r2SCAN+U gives BaFeCr₂O₈ (space group C2/m) a first-neighbor distance r(Cr–O) of 1.61 Å, a first-neighbor distance r(Fe–O) of 2.02 Å and a first-neighbor distance r(Ba–O) of 2.72 Å. r2SCAN meta-GGA gives WMo6 (space group I4/mmm) a plasma frequency of 7.80 eV, a Fermi velocity vF (rms) of 8.39 ×10⁵ m/s and a resistivity–mean free path product (ρλ) of 7.27 ×10⁻¹⁶ Ω m². HSE06 hybrid DFT predicts that Tl₂PtU₃O₁₂ (space group R3̄m) has a calculated Eg (direct) of 2.97 eV, a calculated fundamental gap including spin–orbit effects of 2.72 eV and a calculated minimum direct band gap with spin-orbit coupling of 2.72 eV. r2SCAN meta-GGA gives HfNi₁₅Sn₄ (space group P4/mmm) a Hf 5d projected DOS at the Fermi level (states/eV per Hf atom) of 0.095, a Ni 3d projected DOS at the Fermi level (states/eV per Ni atom) of 0.52, a Sn 5s projected DOS at the Fermi level (states/eV per Sn atom) of 0.025 and a Sn 5p projected DOS at the Fermi level (states/eV per Sn atom) of 0.11. r2SCAN+U predicts that LiLa₂FeO₆ (space group R3̄) (for T = 300 K) has an ω at 50% κph accumulation of 80 cm^-1 and an ω at 90% κph accumulation of 532 cm^-1. HSE06 hybrid DFT predicts that Cd₂Zn₂STe₃ (space group P3m1) has a calculated band gap of 0.9 eV. r2SCAN+U predicts that Rb2NpBr4F2 (space group C2/m) has a 4p-projected electron count per Br site in the occupied bands of 5.5, a Br 4p-band center vs. VBM (occupied states) of -1.53 eV, a 2p-projected electron count per F site in the occupied bands of 5.4 and a F 2p-band center vs. VBM (occupied states) of -4.10 eV. r2SCAN meta-GGA predicts that SrPdAuZn (space group R3m) has a hyperbolic spectral bandwidth Δ(ħω) of 0.00 eV and a mean imaginary part of the interband dielectric function from 800 to 2500 nm of 40. r2SCAN meta-GGA predicts that Ag2BeSiO4 (space group Pca21) has a formation energy of -1.9 eV per atom. r2SCAN+rVV10 predicts that a (112̄0)-oriented CsScCl₃ surface (space group P6₃/mmc) (top layer half a layer of Cl, then CsScCl) has a vacuum work function of 2.2 eV. r2SCAN+U gives Fe₂AlV₃O₁₂ (space group Cmcm) an atomic volume of 12 Å³ per atom. r2SCAN meta-GGA gives RhPt₈Ga₆ (space group R3̄) an average volume of rhodium atoms by Bader partitioning of 17.0 Å^3, an average volume of platinum atoms by Bader partitioning of 19.8 Å^3 and an average volume of gallium atoms by Bader partitioning of 10.2 Å^3. PET-OMAD-S+D3(BJ) (machine-learned potential) predicts that tricarbon disulfide (space group Cmce) (pressure: 0.5 GPa) (remark: doubtful: it relaxed to a cell whose proportions differ from the given one's by over 8%) has a lowest zone-center optical phonon frequency (negative if imaginary) of 46.93 cm^-1. r2SCAN+U gives Zn₄CoO₅ (space group P3m1) a first-neighbor distance r(Co–O) of 1.97 Å and a first-neighbor distance r(Zn–O) of 1.97 Å. r2SCAN meta-GGA gives Pt₃Zn₂Al (space group P3̄m1) a first-neighbor distance r(Pt–Al) of 2.62 Å and a first-neighbor distance r(Pt–Zn) of 2.62 Å. TM gives MgAgCu₂ (space group P4/mmm) a formation energy of 0.0 eV per atom. r2SCAN meta-GGA gives Zr₃Co₂Cu (space group P4/mmm) an atomic volume of 16 Å³ per atom. r2SCAN meta-GGA gives Ca2ZnBiN (space group P4/mmm) (at 600 K) a heat-carrier mean free path (median) of 4.9 nm, a median group velocity of heat-carrying phonons of 2.0 km/s and a median lifetime of the phonons responsible for heat conduction of 3.0 ps. r2SCAN meta-GGA predicts that Rb₃PbMg₂F₉ (space group P3̄m1) has an energy above the convex hull of 22 meV/atom, an E_coh of 4.33 eV per atom, a calculated density of 4.81 g/cm³ and an E_form (SOC) of -3.218 eV per atom. r2SCAN+rVV10 predicts that a film of Al (100) on NaI (100) (remark: this method failed a lab check: work of separation) has a work of separation (WoS) of 0.256 J/m2. HSE06+SOC gives electrons in Sr4Bi2O (space group I4/mmm) a highest power factor normalised by the relaxation time at 300 K with a Seebeck coefficient of magnitude no less than 100 microvolts per K of 2.4 ×10¹⁰ W/(m K² s), a highest power factor normalised by the relaxation time at 600 K with a Seebeck coefficient of magnitude no less than 100 microvolts per K of 7.4 ×10¹⁰ W/(m K² s) and a highest power factor normalised by the relaxation time at 900 K with a Seebeck coefficient of magnitude no less than 100 microvolts per K of 26 ×10¹⁰ W/(m K² s). r2SCAN+D3(BJ)-ATM gives Zn₅Ir₆Al (space group Immm) (+2% uniaxial deformation along [100]) an atomic volume of 14 Å³ per atom. r2SCAN meta-GGA predicts that RuBiAs (space group P2₁/c) has a ρ × λ (worst axis) of 40.5 ×10⁻¹⁶ Ω m². MACE-MPA-0 (machine-learned potential) gives Pt_Rh× in Rh₄Pt (space group I4/m) (30-atom host supercell, Pt-rich regime) a defect formation energy of 0.0 eV. r2SCAN+D4 gives Ta2MoTe6 (space group C2/m) an incompressibility of 35 GPa. r2SCAN+rVV10 gives Y3Te2Se (space group I4/mmm) an ε″ (interband, 3 eV) of 2.2 and an ε″ (interband, 5 eV) of 9.0. r2SCAN+U+rVV10 gives RbVSbI₆ (space group P312) an energy above the convex hull of 54 meV/atom, a calculated density of 4.34 g/cm³ and an E_form (SOC) of -0.748 eV per atom. r2SCAN+rVV10 gives cesium nonachlorodibismuthate (space group P3̄m1) an incompressibility of 16 GPa. HSE06+SOC gives holes in cubic K2PtBr6 (space group Fm-3m) a S at carrier concentration 1e+18 cm⁻³ and T = 600 K of 730 μV/K, a S at carrier concentration 1e+19 cm⁻³ and T = 600 K of 532 μV/K, a S at carrier concentration 1e+20 cm⁻³ and T = 600 K of 335 μV/K and a S at carrier concentration 1e+21 cm⁻³ and T = 600 K of 144 μV/K. r2SCAN+SOC gives Ba₂SrBi₂ (space group Cmc2₁) (remark: The undoped crystal's own electrons and holes change the coefficient by 10 μV/K or more up to 10¹⁹ per cm³ at 900 K, and the second set's often at heavier doping and lower temperature too. Those values hang on the gap, and on giving electrons and holes the same relaxation time. r2SCAN usually makes a gap too narrow. HSE06 gives these bands a gap of 0.88 eV) a 600 K intrinsic carrier concentration of 2.5e+16 cm⁻³ and a 900 K intrinsic carrier concentration of 6.9e+17 cm⁻³. r2SCAN+rVV10 predicts that Al₂O₃-doped HfO₂ glass (8.7 mol% Al₂O₃) (remark: a learned potential made the glass) has a Cahill-Pohl minimum thermal conductivity at 300 K of 1.0 W/(m·K), a κ_min (Cahill-Pohl, high-T limit) of 1.1 W/(m·K), a longitudinal sound velocity of 5.19 km/s and a transverse sound speed cT of 2.70 km/s. r2SCAN meta-GGA gives Rh₃PdGe₄ (space group Pm) an unscreened Drude ħω_p of 3.57 eV, a lowest principal unscreened plasma frequency of 1.88 eV, a lowest plasmon energy of 19.61 eV, a percentage of solar radiation absorbed by an opaque slab of 50 %, a visible light transmittance of a 10 nm film of 20 % and a hyperbolic spectral bandwidth Δ(ħω) of 0.01 eV.